{"compound": "MgCd3Te4", "space_group": "P-43m", "system": "Cd_{Te}", "method": "r2SCAN+rVV10 with HSE06 band edges", "remark": "further charges may be stable", "zero-phonon line for hole capture in charge state +1 [eV]": 1.00, "reorganisation energy λ for hole capture by a centre of charge +1 [eV]": 0.42, "average phonon energy for hole capture in charge state +1 [meV]": 12, "classical hole capture barrier from the configuration coordinate diagram (initial charge +1) [eV]": 0.21, "free-to-bound emission peak (radiative hole capture, initial q = +1) [eV]": 0.59, "spectral width of the emission at room temperature (h⁺ capture, initial q = +1) [eV]": 0.35}
{"compound": "Sn3As2Se6", "space_group": "P-31m", "system": "at the lattice parameters of Sn3Sb2Se6", "method": "DFT-HSE06", "calculated energy band gap [eV]": 0.00}
{"compound": "Ba10Ge7O3", "space_group": "P-6m2", "method": "r2SCAN+rVV10, with independent particles", "Im(ñ) of the film at 248 nm": 1.78, "Re(ñ) of the film at 248 nm": 1.88}
{"compound": "Gd4Al4O11", "space_group": "P1", "method": "DFT-r2SCAN", "net magnetic moment μ [μB per atom]": 0.00}
{"compound": "KNaTeBr6", "space_group": "P312", "method": "r2SCAN+rVV10", "average QTAIM charge of K [e]": 0.86, "average QTAIM charge of Na [e]": 0.87, "average QTAIM charge of Te [e]": 1.47, "average QTAIM charge of Br [e]": -0.53}
{"compound": "antiperovskite K3OI", "method": "r2SCAN+rVV10", "energy above the convex hull [meV/atom]": 0.0, "atomization energy per atom [eV per atom]": 2.85, "crystal density [g/cm³]": 2.99, "SOC-corrected formation energy [eV per atom]": -1.435}
{"compound": "PbPo", "space_group": "Fm-3m", "system": "(110) surface, 11.6 Å film", "method": "DFT-r2SCAN", "surface ionization energy [eV]": 4.60}
{"compound": "half-Heusler TiCoAs", "system": "600 K", "method": "DFT-r2SCAN", "median MFP of heat-carrying phonons [nm]": 23, "median heat-carrier speed [km/s]": 3.4, "median lifetime of heat-carrying phonons [ps]": 6.6}
{"compound": "Co3Pd2Ga8", "space_group": "Cmmm", "method": "DFT-r2SCAN", "ρλ product along the least favorable axis [×10⁻¹⁶ Ω m²]": 33.5, "spin polarization P of the electric current [%]": -1}
{"compound": "chalcopyrite InAlAs2", "space_group": "I-42d", "system": "electrons", "method": "HSE06 with spin–orbit coupling", "thermopower S with 1e+18 carriers/cm³ at 600 K [uV/K]": -285, "thermopower S with 1e+19 carriers/cm³ at 600 K [uV/K]": -120, "thermopower S with 1e+20 carriers/cm³ at 600 K [uV/K]": -105}
{"compound": "CoPt12Sn3", "space_group": "P4/mmm", "method": "DFT-r2SCAN", "largest local spin moment inside an integration sphere [μ_B]": 2.46}
{"compound": "La6Ge2PS3", "space_group": "C2/m", "system": "Vac_{La}^{0}, 4i, frac. coords. 0.5 0 0.75, μ_La at the La-rich limit", "method": "r2SCAN+rVV10", "E_f (unrelaxed) [eV]": 5.33}
{"compound": "Hf4Ge2CN", "space_group": "P-3m1", "method": "DFT-r2SCAN", "calculated energy gap including spin-orbit interaction [eV]": 0.00}
{"compound": "TaRu5Si4", "space_group": "P4/mmm", "system": "(101) surface plane, slab thickness = 8.6 Å", "method": "SG4", "workfunction [eV]": 4.57}
{"compound": "Sc2CoNi", "space_group": "Fm-3m", "method": "r2SCAN+rVV10", "bulk modulus [GPa]": 109}
{"compound": "Fe3Ni2Rh2", "space_group": "C2/m", "method": "DFT-r2SCAN", "net magnetic moment μ [μB per atom]": 1.75}